Calculated properties

With PBEsol, we obtain for DyRbSe2 (space group R-3m) (remark: other calculations of this phase find no net moment) a net magnetic moment of 5.0 μB per formula unit. With PBEsol, we obtain for tetragonal Zr3TiSb2 (space group P-4m2) a net moment per formula unit of 0.00 μB. With r²SCAN, we obtain for orthorhombic CrMn3Al2B4 (space group Pmm2) a total magnetic moment of 0.00 μB per formula unit. Calculations on TiRhCoCu (space group F-43m) with r²SCAN-L (remark: another spin order may be lower) yield a magnetic moment of 0.55 μB/formula unit. Calculations on orthorhombic Pa2Ir3Al9 (space group Cmcm) with PBEsol yield a total magnetic moment per formula unit of 1.83 μ_B. With r²SCAN+rVV10, we obtain for tetragonal Tl2I3Br (space group P4/mmm) a magnetic moment per formula unit of 0.00 μB. With r²SCAN, we obtain for orthorhombic Mn2BeB2 (space group Cmcm) a total magnetic moment per formula unit of 0.00 μB. Calculations on orthorhombic Ge2Si3Se5 (space group C222) with r²SCAN+rVV10 yield a total magnetic moment per formula unit of 0.00 μ_B. With r²SCAN+U+rVV10, we obtain for orthorhombic Ti2BrCl3 (space group Pmn2_1) a net magnetic moment of 0.00 μB per formula unit. Calculations on Li6NBr3 (space group Fm-3m) with r²SCAN yield a net magnetic moment of 0.00 μB/formula unit. With LAK, we obtain for spinel HgCr2S4 a magnetic moment of 6.00 μB/formula unit. With r²SCAN+rVV10, we obtain for monoclinic HoCl2F (space group C2/c) (remark: 4f moments left out) a magnetic moment per formula unit of 0.00 μB.